Fe2O7P2 (C2/m, monoclinic) by r2SCAN+U → conduction-band effective mass at 11° from the a axis 1.3 m0, electron effective mass along the b axis 1.6 m0, electron effective mass at 11° from c* 1.6 m0
Hg2S3Se3Zn4 (P3m1, trigonal) by Stillinger-Weber (force field) → Hill shear modulus 28.12 GPa, polycrystalline Young's modulus (Hill) 74.79 GPa, elastic stiffness c11 112.0 GPa, elastic stiffness c12 54.20 GPa, elastic stiffness c13 51.88 GPa, elastic stiffness c33 119.5 GPa
Ba3Ga9Pd2 (Immm, orthorhombic) by r²SCAN → interband ε2 at 3 eV 11, interband ε2 at 5 eV 6.2
BiZr2O2 (I4/mmm) by r²SCAN → interband ε2 at 3 eV 12, interband ε2 at 5 eV 8.7
AlGaIn4P6 (P3m1, trigonal), neutral P monovacancy (V_{P}) (site 2 of 6), 48-atom cell by HSE06 (remark: doubtful) → M_tot per cell 0.500 Bohr magnetons, highest spin moment of any atom 0.059 Bohr magnetons
K4U5O15(TeO3)2 (P-1) by r²SCAN → NN U–O separation 1.82 Å, NN Te–O separation 1.86 Å, NN K–O separation 2.65 Å
Fe2Pd8Sb (C2/m, monoclinic) by r²SCAN → C44 63.5 GPa, C55 29.7 GPa, C66 65.9 GPa, C15 -19.6 GPa, C25 3.1 GPa, C35 11.4 GPa
YVO4 (I41/amd), interstitial H by r2SCAN with HSE06 band edges → N_unpaired (q = +1) 0.00, N_unpaired (q = 0) 1
Pd5Se (C2/m, monoclinic), (100) surface plane, 11.5 Å film by r2SCAN+SOC → theoretical bandgap 0.00 eV
Co4GeMn3 (I4/mmm, tetragonal), j: 0.3, double counting: fixed, bands: r2scan, kelvin: 600 by r2SCAN+DMFT at 600 K with J = 0.3 eV and a fixed double counting → magnetic-ion share of the DMFT DOS at the gap edge where that share is smaller (0 if gapless or if a wide band sets the gap) 0.00 %
CdInSbTe (R3m, rhombohedral), Sb monovacancy (V_{Sb}), in the growth that favours it most by r2SCAN+rVV10 with HSE06 band edges (remark: further charges may be stable) → formation energy (EF = Eg/2) 1.97 eV
Nb3Ga2 in contact with 3C-SiC (001) by r²SCAN → interfacial energy 1.80 J/m2
Cu4Te4Ti (I-42m, tetragonal) by revPBE0 → theoretical bandgap 2.36 eV
AgAu3Y2 (P-3m1, trigonal) by r²SCAN → unscreened intraband plasma energy 4.14 eV, unscreened plasma energy (minimum over polarisation directions) 3.97 eV, lowest plasmon energy 11.84 eV, −ε′/ε″ (633 nm) 0.61, opaque-surface solar absorptance α_sol 33 %, visible transmittance T_vis at a film thickness of 10 nm 41 %
quadruple perovskite CaCu3Mn4O12 by r2SCAN+U → Vzz(Ca) 0.00 ×10²¹ V/m², Vzz(Cu) -9.87 ×10²¹ V/m², ηQ(Cu) 0.14, magnitude of CQ(Cu) 52.5 MHz, max. NQR freq. (Cu) 26.3 MHz, Vzz(Mn) -1.20 ×10²¹ V/m²
Se2Te (C2, monoclinic) by HSE06+D3(BJ) → theoretical bandgap 1.21 eV
F4Sn (Cmmm, orthorhombic) by r2SCAN+rVV10 shifted to the HSE06 gap → refractive index at 589 nm for light polarized along a 1.49, refractive index along the b axis at 589 nm 1.58, nc(589 nm) 1.55
AgAl3Ca3Ge2 (P-62m, hexagonal) by r2SCAN with the coupling to phonons → r2SCAN electronic specific heat coefficient γ, including any spin-orbit correction 3.85 mJ/(mol K²)
C10H15NO (P21, monoclinic) by r2SCAN+rVV10 → electron effective mass at 3° from c* 1.4 m0, electron effective mass along the b axis 1.4 m0, conduction-band effective mass at 3° from the a axis 8.7 m0
L12-ordered CoPt3 by MVS → DOS within ~0.4 eV of EF 1.017 states/eV per atom, spin polarization around the Fermi energy -62.01 %, highest spin moment of any atom 2.225 Bohr magnetons [measured: ordered moment = 1.64 μB (Cu3Au type, for Co, atomically ordered)]
B1 CTa by r2SCAN, corrected for spin-orbit coupling → formation energy -0.68 eV atom⁻¹ [measured: formation enthalpy = -143.09 kJ/mol (298 K)]
Ba3GeO (Imma, orthorhombic) by r2SCAN+rVV10 → O 2p PDOS per atom integrated over occupied states 5.3, barycentre of the filled part of the O 2p band referenced to the valence band edge Ev -3.76 eV
HO8Rb3Te2 (C2/m, monoclinic) by r2SCAN + spin-orbit coupling → valence-band spin splitting Δv 0.00 meV, VB spin-splitting coefficient α 0.00 eV Å, CB spin splitting 0.00 meV, coefficient α of the linear-in-k spin splitting in the conduction band 0.00 eV Å
AlB2O6Ti (P2/c, monoclinic) by Boltzmann equation in r2SCAN+U → relative contribution of phonon coherences to the lattice thermal conductivity at 300 K (BTE, r2SCAN+U) 3.75 %, average frequency-normalised phonon broadening at 300 K from r2SCAN+U Boltzmann transport calculations 0.92 %
Al2CaS2Se2 (Cccm, orthorhombic) by HSE06 → theoretical bandgap 4.31 eV
La4NSbSn (Cmcm, orthorhombic), 121Sb Mössbauer resonance by r2SCAN+rVV10 → Sb IS vs. InSb 1.47 mm/s, eQV_zz(Sb) -2.17 mm/s, Vzz(Sb) 4.95 ×10²¹ V/m², ηQ(Sb) 0.59
S3Ti2 (R-3, rhombohedral) by r²SCAN → reflectivity for light of wavelength 450 nm 29 %, reflectivity for light of wavelength 550 nm 34 %, reflectivity for light of wavelength 633 nm 28 %, reflectivity for light of wavelength 650 nm 28 %
NaPaTe4Tl2 (P2/m, monoclinic) by r2SCAN+rVV10 shifted to the HSE06 gap → theoretical energy difference ΔE (absorption onset minus band gap) 0.70 eV, direct-transition absorption onset at α = 10 × 10⁴ cm⁻¹ 2.18 eV, α_direct at λ = 589 nm 5.8 per μm, ideal PCE at 0.5 μm absorber thickness (direct transitions only) 15.3 %
AlF2H (C2/c, monoclinic) by r2SCAN+rVV10 → net spin moment 0.00 μ_B/atom
Al3CuNi4 (P4/mmm, tetragonal) by r²SCAN → average Bader charge of Ni -1.42 e, average Bader charge of Cu -0.05 e, average Bader charge of Al 1.91 e
wurtzite GaP (P63mc) by r²SCAN → Fröhlich coupling constant α for holes 0.222, polaron binding energy Ep (holes) 11 meV, polaron effective mass mp* (holes) 0.61 m0, average LO phonon energy 49 meV
ThCoGe2 (Immm), (105) surface by r²SCAN (remark: on (105), next to Co and Th) → adsorption energy ΔE_ads of H2 dissociated into neighboring fragments, calculated with r2SCAN -0.60 eV